Computed values

Co$_{6}$RhPt in P$\bar{6}$m2, no. 187 / DFT (r2SCAN) / magnetic moment 1.6 μB/atom